Simulation summary

Crystal  Space group  Theory  Remark  Conventional cell volume [Å³]  Number of formula units Z  Volume per atom [Å³]
trigonal LiAu$_2$ intermetallic  P$\bar{3}$m1, No. 164  PBE+D3(BJ)  -  46.97  1  15.66
U4Co3PtSn2  Amm2  rVV10  doubtful  398.6  2  19.93